Simulation summary

Q: What does DFT-r2SCAN give for the neutral Fe vacancy in Al13Fe3 (space group #161) (iron chemical potential at its upper limit)?
A: The defect formation enthalpy ΔHf is 2.1 eV.

Task: estimate the r2SCAN+U+rVV10 result for Cl7Cs2Mn2Tl (space group #139).
Answer: hole effective mass in the ab plane 10 m_0 and hole effective mass along the c axis 6.2 m_0